Calculated properties

Task: estimate the r²SCAN result for Ca2Pt2GaGe3 (Cm).
Answer: single-crystal elastic constant C11 87.0 GPa, single-crystal elastic constant C12 62.7 GPa, single-crystal elastic constant C13 17.8 GPa, single-crystal elastic constant C22 172 GPa, single-crystal elastic constant C23 103 GPa and single-crystal elastic constant C33 118 GPa

Q: What does r²SCAN give for V$_{3}$FeGa$_{2}$ (Cmmm, no. 65)?
A: The volume is 13.7 Å³ per atom.